With r²SCAN, we obtain for LaScCu4 (P6/mmm, no. 191) a unit cell volume of 108.0 Å³ and a number of atoms in the cell of 6.